Q: What does SevenNet-0 (machine-learned potential) give for Sb2FeAlO6 in C2/m?
A: The volume of the conventional unit cell (20 atoms) is 238.8 Å³.

Task: estimate the GGA-PBEsol result for GeSi2C2Sn in Imm2.
Answer: cell volume V (12 atoms) 179.5 Å³

Task: estimate the r2SCAN+rVV10 result for perovskite KZnF3.
Answer: unit cell volume 65.30 Å³ and number of formula units Z 1

Q: What does GGA-PBEsol give for V9Te5Se3 in P1?
A: The volume of the conventional unit cell (Z = 1) is 319.8 Å³.

Task: estimate the SevenNet-0 (machine-learned potential) result for Mn4FeIr3 in I4/mmm.
Answer: unit-cell volume (16 atoms) 211.5 Å³

Q: What does r²SCAN give for TlCu4S3 in P4/mmm?
A: The unit cell volume (8 atoms) is 140.0 Å³.

Task: estimate the r2SCAN+U+rVV10 result for NaAg2MnCl6 in C2/m.
Answer: conventional cell volume (Z = 2) 468.4 Å³

Q: What does CHGNet 0.3.0+D3(BJ) (machine-learned potential) give for WMoO4 in Cm?
A: The unit-cell volume is 149.8 Å³, the number of formula units Z is 2 and the volume per atom is 12.49 Å³.

Task: estimate the r2SCAN+D3(BJ)-ATM result for BaPdAg2Ga4 in R-3m.
Answer: volume of the conventional unit cell (hexagonal axes, 24 atoms) 490.1 Å³

Task: estimate the GGA-PBEsol result for HfZrTaCu in I4/mmm.
Answer: unit cell volume 291.6 Å³ and number of atoms in the cell 16

Task: estimate the HSE result for β-Li2TiO3.
Answer: unit-cell volume 421.0 Å³ and number of formula units Z 8

Q: What does GGA-PBE give for HfGeSi4N8 in I-4?
A: The unit cell volume is 307.2 Å³ and the number of atoms in the cell is 28.

Task: estimate the r²SCAN result for MoN2 in R3m.
Answer: cell volume V (hexagonal axes) 112.4 Å³ and number of formula units Z 3

Task: estimate the HSE result for TaCu2In in Fm-3m.
Answer: conventional cell volume (16 atoms) 246.6 Å³

Q: What does r²SCAN give for Ni5Ir2Al5GeSi2 in R3m?
A: The volume of the unit cell (hexagonal axes) is 573.3 Å³ and the number of atoms in the cell is 45.

Q: What does PET-OMAD-S (machine-learned potential) give for Pd4Se in P-42_1c?
A: The unit-cell volume (10 atoms) is 153.6 Å³ and the volume per atom is 15.36 Å³.